Computed values

compound	space group	theory	a-axis resistivity at 300 K [uOhm cm]	b-axis resistivity at 300 K [uOhm cm]	ρc(300 K) [uOhm cm]
orthorhombic BaSr2Al2Sn2	Immm	PBEsol + SOC	36	62	370